CaH7Zr2 [I4mm, No. 107] was studied in r²SCAN, where its formation energy relative to the convex hull equals 0.0 meV atom⁻¹, its cohesive energy equals 3.59 eV per atom, its density of states at the Fermi level equals 0.06 per eV per atom, its bare electronic specific heat coefficient γ equals 1.4 mJ/(mol K²) and its ρ_calc equals 4.19 g/cm³.